DFT results

| Compound | Functional | Remark | Young's modulus E [GPa] | Average CN | Mean bond distance [angstrom] | Formation energy per atom [eV per atom] | p [GPa] |
|---|---|---|---|---|---|---|---|
| a-C-H (32 at.% H, balance C, 1.887 g/cm3) | r²SCAN+rVV10 | a learned potential made the glass | 134.487 | 3.220 | 1.434 | 0.213 | 3.675 |